First-principles data

With r2SCAN+rVV10, we obtain for a C12H8FeN10(20-1) slab (space group C2/m) (H-terminated, with H (out of NH), C, C (out of CH), H, half a plane of C, C, H (out of CH), N, N, N (out of NH), 2 C, 2 N and Fe beneath, from the bulk band edges) a surface ionization potential (IP) of 3.2 eV.

With GAM, we obtain for a Sc6TaO12(11-20) slab (space group R-3) (9.2 Å thin film) a surface ionization potential (IP) of 5.2 eV.

Calculations on a Rb2Cu2TiS4(001) slab (space group P42/mcm) (terminated by half a plane of Rb, with 2 S beneath, from the bulk band edges) with r²SCAN (remark: The ionisation energy lies outside the usual range, so it may be wrong) yield a surface ionization potential (IP) of 1.7 eV.

With r²SCAN, we obtain for the (210) surface of ZrOS (space group P213) (ending in O over O and S, from the bulk band edges) a surface ionization potential (IP) of 6.7 eV.

With r²SCAN, we obtain for the (21-34) surface of LuBi3O6 (space group R-3) (ending in O over O and Bi2O, from the bulk band edges) a surface ionization potential (IP) of 4.7 eV.

With r²SCAN, we obtain for the (100) surface of GaAl4As3Sb2 (space group I-4m2) (4.2 Å film) a surface ionization potential (IP) of 5.3 eV.

With r2SCAN+U, we obtain for a SrLaMnTaO6(010) slab (space group Pc) (O-terminated, with O and SrO beneath, from the bulk band edges) a surface ionization potential (IP) of 5.0 eV.

With HSE06, we obtain for the (111) surface of Ni2GeO4 (space group Fd-3m) (ending in half a plane of Ni over 4 O, from the bulk band edges) a surface ionization potential (IP) of 5.4 eV.